We ran r²SCAN on Ni2 Pt1 Zn4 (I4/mmm) and found that its shortest Ni–Zn distance is 2.52 Å and its shortest Pt–Zn distance is 2.52 Å.
When Ag6 Cu1 Pd2 (C2/m) is calculated with r²SCAN, the shortest Ag–Ag bond length is 2.80 Å, the shortest Cu–Ag distance is 2.82 Å and the shortest Pd–Ag distance is 2.82 Å.
When Br3 Rb1 Tl2 (Immm) is calculated with r2SCAN+rVV10, the shortest Tl–Br distance is 3.30 Å and the shortest Rb–Br distance is 3.34 Å.
When Ba3 S8 Ta2 (P2/m) is calculated with r2SCAN+rVV10, the shortest Ta–S distance is 2.29 Å and the shortest Ba–S distance is 3.16 Å.
When Ag2 H1 O9 P3 (P1̄) is calculated with r²SCAN, the shortest H–O distance is 1.04 Å, the shortest P–O distance is 1.48 Å and the shortest Ag–O distance is 2.34 Å.
When Cr4 Mn1 S8 Zn1 (F4̄3m) is calculated with r²SCAN, the shortest Zn–S distance is 2.35 Å, the shortest Mn–S distance is 2.37 Å and the shortest Cr–S distance is 2.40 Å.
We ran r²SCAN on Ni5 Si1 Sn1 (P4/mmm) and found that its shortest Ni–Si distance is 2.27 Å, its shortest Ni–Ni bond length is 2.61 Å and its shortest Ni–Sn distance is 2.61 Å.
We ran r²SCAN on Cu3 Mn1 S2 Se2 (C2) and found that its shortest Cu–S distance is 2.25 Å, its shortest Mn–S distance is 2.28 Å and its shortest Cu–Se distance is 2.39 Å.